First-principles data

At the PBE+U level, rhombohedral Cu$_5$MnF$_8$ (space group R$\bar{3}$m) shows a conventional cell volume (hexagonal axes) of 560.7 Å³ and a number of formula units Z of 3.

According to LDA, orthorhombic Ga$_4$PAs$_2$Sb (space group Pmm2) has a cell volume V (8 atoms) of 182.6 Å³ and a volume per atom of 22.82 Å³.